Simulation summary

* La2Ni2Al3 in C2/m: r2SCAN imaginary part of the interband dielectric function at 0.5 eV 77, imaginary part of the interband dielectric function at 0.75 eV 52, imaginary part of the interband dielectric function at 1 eV 37, imaginary part of the interband dielectric function at 1.25 eV 26, imaginary part of the interband dielectric function at 1.5 eV 20, imaginary part of the interband dielectric function at 2 eV 20